| crystal | method | remark | result |
|---|---|---|---|
| Tl(0001)/Ga2O3(100) (β-gallia structure) interface | r2SCAN+rVV10 with HSE06 band edges | - | n-SBH 0.24 eV |
| C2/m NbTe2(20-1) on F-43m ZnS(100) | r2SCAN+rVV10 with HSE06 band edges | this method failed a lab check: a barrier's change between two metals on one substrate | n-SBH 2.55 eV; p-SBH 0.85 eV |
| delafossite PtCoO2(01-12) on a TiO2(100) (P4_2/mnm) substrate | r2SCAN+rVV10 with HSE06 band edges | this method failed a lab check: a barrier's change between two metals on one substrate | n-SBH 0.498 eV; p-SBH 2.88 eV |
| Zn(0001) on HfO2(110) (polar orthorhombic hafnia structure) | r2SCAN+rVV10 with HSE06 band edges | - | n-SBH 2.65 eV |
| hexagonal WC(10-10) on a monoclinic Cu2SiS3(010) substrate | r2SCAN+rVV10 with HSE06 band edges | this method failed a lab check: a barrier's change between two metals on one substrate | n-SBH 1.40 eV; p-SBH 1.10 eV |
| rutile IrO2(100) on an orthorhombic La3TaO7(001) substrate | r2SCAN+rVV10 with HSE06 band edges | this method failed a lab check: a barrier's change between two metals on one substrate | n-SBH 3.32 eV; p-SBH 1.61 eV |
| fcc Ag(111) on a tetragonal NiSi3P4(102) substrate | r2SCAN+rVV10 with HSE06 band edges | this method failed a lab check: a barrier's change between two metals on one substrate | n-SBH 0.536 eV; p-SBH 0.377 eV |
| SiGe(100) with an ErSi overlayer | r2SCAN with HSE06 band edges | 4f levels left out | n-SBH 0.589 eV; p-SBH 0.445 eV |
| cubic NbO(100) on an orthorhombic BaGeO3(001) substrate | r2SCAN+rVV10 with HSE06 band edges | this method failed a lab check: a barrier's change between two metals on one substrate | n-SBH 0.52 eV; p-SBH 4.99 eV |
| hcp Er(10-10) on a spinel MgIn2S4(100) substrate | r2SCAN+rVV10 with HSE06 band edges | this method failed a lab check: a barrier's change between two metals on one substrate; 4f levels left out | n-SBH 0.11 eV; p-SBH 2.62 eV |
| cubic Ca(111) on an orthorhombic AlGaN2(010) [wurtzite (10-10)] substrate, lattice match 2 | r2SCAN+rVV10 with HSE06 band edges | this method failed a lab check: a barrier's change between two metals on one substrate | n-SBH 1.98 eV; p-SBH 2.41 eV |
| AlN(10-10) with a Eu overlayer | r2SCAN with HSE06 band edges | this method failed its lab check | n-SBH 2.65 eV; p-SBH 2.96 eV |
| Pd(111)/LiGaO2(010) (β-NaFeO2 structure) interface | r2SCAN+rVV10 with HSE06 band edges | - | n-SBH 2.21 eV |
| cubic ScSe(100) on an orthorhombic Bi2GeO5(110) substrate, lattice match 2 | r2SCAN+rVV10 with HSE06 band edges | this method failed a lab check: a barrier's change between two metals on one substrate | n-SBH -0.00456 eV; p-SBH 3.54 eV |
| P63/mmc Ti2AlN(0001) on P4/nmm SnO(001) | r2SCAN+rVV10 with HSE06 band edges | this method failed a lab check: a barrier's change between two metals on one substrate | n-SBH -0.11 eV; p-SBH 0.35 eV |
| Si(111) with a TiSi2 overlayer, with interfacial Ga | r2SCAN with HSE06 band edges | this method failed its lab check | n-SBH 0.56 eV; p-SBH 0.56 eV |
| Zr(0001)/LaOBr(001) (matlockite structure) interface | r2SCAN+rVV10 with HSE06 band edges | - | n-SBH 0.98 eV |
| Tl(0001)–GaS monolayer interface | r2SCAN+rVV10 with HSE06 band edges | this method failed a lab check: a barrier's change between two contacts, against spectra | n-SBH 0.314 eV; p-SBH 2.96 eV |
| AlN(000-1) with a NiAl overlayer | r2SCAN with HSE06 band edges | this method failed its lab check | n-SBH 2.13 eV; p-SBH 3.48 eV |
| PdTe2–HfS2 monolayer interface | r2SCAN+rVV10 with HSE06 band edges | this method failed a lab check: a barrier's change between two contacts, against spectra | n-SBH 0.289 eV; p-SBH 1.76 eV |
| Ge(111) with a Hf2Si overlayer | r2SCAN with HSE06 band edges | - | n-SBH 0.598 eV; p-SBH 0.0542 eV |
| Y(0001)–WS2 monolayer interface | r2SCAN+rVV10 with HSE06 band edges | this method failed a lab check: a barrier's change between two contacts, against spectra | n-SBH 0.521 eV; p-SBH 1.55 eV |
| Ti5Si3 on ZnO(10-10) | r2SCAN with HSE06 band edges | this method failed its lab check | n-SBH -0.18 eV; p-SBH 2.68 eV |
| Pm-3n Nb3Te(110) on Pca21 ZrO2(110) | r2SCAN+rVV10 with HSE06 band edges | this method failed a lab check: a barrier's change between two metals on one substrate | n-SBH 1.21 eV; p-SBH 4.29 eV |
| δ-NbN(100) on a tetragonal InGaAs2(100) [zincblende (110)] substrate | r2SCAN+rVV10 with HSE06 band edges | this method failed a lab check: a barrier's change between two metals on one substrate | n-SBH 0.186 eV; p-SBH 0.373 eV |
| Bi(0001)/WO3(001) (monoclinic tungsten trioxide structure) interface | r2SCAN+rVV10 with HSE06 band edges | - | n-SBH 0.39 eV |
| amorphous Zr0.6Al0.4O1.8/4H-SiC insulator-semiconductor interface | r2SCAN with hybrid band edges | a learned potential made the glass; this method failed a lab check: barrier for electrons | conduction band discontinuity (Zr0.6Al0.4O1.8 relative to 4H-SiC) 0.502 eV |
| hexagonal Hf(0001) on an α-BiTaO4(010) substrate, lattice match 2 | r2SCAN+rVV10 with HSE06 band edges | this method failed a lab check: a barrier's change between two metals on one substrate | n-SBH 1.00 eV; p-SBH 3.21 eV |
| fcc Au(110) on a tetragonal GeO2(110) substrate, lattice match 2 | r2SCAN+rVV10 with HSE06 band edges | this method failed a lab check: a barrier's change between two metals on one substrate | n-SBH 0.443 eV; p-SBH 3.31 eV |
| P-6m2 TaN(11-20) on Pnma Ca2GeO4(010) | r2SCAN+rVV10 with HSE06 band edges | this method failed a lab check: a barrier's change between two metals on one substrate | n-SBH 0.94 eV; p-SBH 4.51 eV |
| P4/mmm NbRu(101) on F-43m ZrCoBi(110) | r2SCAN+rVV10 with HSE06 band edges | this method failed a lab check: a barrier's change between two metals on one substrate | n-SBH 0.0149 eV; p-SBH 1.28 eV |
| AlN(0001) with a LaH2 overlayer | r2SCAN with HSE06 band edges | this method failed its lab check | n-SBH 0.74 eV; p-SBH 4.86 eV |